Simulation summary

GGA-PBEsol gives SnSi5Ge6 in Cm a cell volume V (Z = 2) of 539.4 Å³ and a volume per atom of 22.47 Å³. SevenNet-l3i5 (machine-learned potential) gives orthorhombic PbSrHf₂O₆ in Amm2, no. 38 a unit cell volume (Z = 2) of 288.3 Å³. PBE+D3(BJ) gives wurtzite InN a unit cell volume (Z = 2) of 64.03 Å³ and a volume per atom of 16.01 Å³. r2SCAN meta-GGA gives orthorhombic Ba₄AsCl₅ in Immm, no. 71 a volume of the unit cell of 732.6 Å³ and a number of atoms in the cell of 20.